DFT results

GeN₄Sc₂Zn (space group #82), (110) plane strained biaxially by +0.8% by r2SCAN → lowest optical phonon at the zone centre (negative if imaginary) 174.7 cm⁻¹, mean electronic relative permittivity 6.083, long-wavelength refractive index (mean over directions) 2.466